PBEsol, with HSE06's band energies gives BeZn₂HgSe₄ (I4̄, tetragonal) (carriers: electrons) a percentage of n-type resistivity due to acoustic-phonon scattering, rounded to the nearest 5% of 0.00 % and an electron density-of-states effective mass (HSE06) of 0.14 m₀.

PBEsol, with HSE06's band energies gives Cd₃Se₂S (Cc, monoclinic) a percentage of n-type resistivity due to acoustic-phonon scattering, rounded to the nearest 5% of 0.00 %, a τm (electrons) of 58 fs, an electron mobility along the highest-mobility axis (full matrix elements) of 750 cm²/(V s), an n-type Seebeck coefficient magnitude predicted by that model for 10¹⁸ carriers/cm³ of 210 μV K⁻¹, an electron density-of-states effective mass (HSE06) of 0.13 m₀ and an acoustic-phonon share of the inverse hole mobility 1/μh (nearest 5%) of 5 %.